Nb5Cu4Si4 in No. 87 by r²SCAN -> unscreened plasma frequency 2.5 eV, rms Fermi velocity 0.36 ×10⁶ m/s, ħω_ln 23 meV, coupling-weighted RMS phonon energy 28 meV, λ⟨ω²⟩ 160 meV², phonon energy at which the cumulative electron-phonon coupling λ(ω) reaches half its total 22 meV
Fe2PdO5 in No. 15, T = 300 K by r2SCAN+U -> grain-interior phonon thermal conductivity parallel to a at 100 nm grain size 5.3 W m-1 K-1, intragrain lattice thermal conductivity along b for a grain size of 100 nm 6.6 W m-1 K-1, intragranular κ_lat along the c axis (grain size 100 nm) 6.7 W m-1 K-1